Simulation summary

| compound | symmetry | system | theory | remark | empty surface states below conduction bottom [eV] | tensile surface stress averaged over directions [N/m] |
|---|---|---|---|---|---|---|
| Al2SnTe | I-42d | (110) surface, ending in Al2SnTe over Al2SnTe | r2SCAN+rVV10 | - | 0.60 | 0.7 |
| tetragonal KNaNbO₅Pr (001) surface | P4/nmm | terminated by a half-occupied layer of K, with O beneath | DFT-r2SCAN | 4f levels left out | 0.26 | 0.0 |
| ottemannite tin sesquisulfide (101) surface | Pnma | Sn-terminated, with a half-occupied layer of S and 2 S beneath | r2SCAN+rVV10 | - | 0.11 | 0.3 |
| monoclinic AgMnO₈P₂ (001) surface | C2/m | terminated by a half-occupied layer of Ag, with O beneath | DFT-r2SCAN | - | 0.11 | -0.4 |
| triclinic CuF₆Pt (01-1) surface | P-1 | terminated by a half-occupied layer of F, with a half-occupied layer of F and 2 F beneath | DFT-r2SCAN | - | 0.64 | 1.4 |
| orthorhombic O₄SiV₂ (110) surface | Pnma | terminated by 2 O, with SiO, O, V and 2 V beneath | r2SCAN+U | - | 1.42 | 0.4 |
| tetragonal Mo₂O₆W (001) surface | P4₂/mnm | Mo-terminated, with 2 O beneath | r2SCAN+U | - | 0.28 | -0.3 |
| trigonal O₆PdSrW (11-22) surface | P312 | terminated by a half-occupied layer of O, with O, a half-occupied layer of O and SrPdW beneath | DFT-r2SCAN | - | 1.12 | 0.4 |
| tetragonal YOF | P4/nmm | (100) surface, ending in half a plane of YOF over YOF | DFT-r2SCAN | - | 0.83 | 1.4 |
| Ba3MgGeN4 | Pnna | (011) surface, ending in half a plane of MgN2 over Ba | DFT-r2SCAN | - | 0.77 | 0.8 |
| wurtzite boron phosphide (11-20) surface | P6₃mc | BP-terminated, with BP beneath | DFT-r2SCAN | - | 0.57 | -0.9 |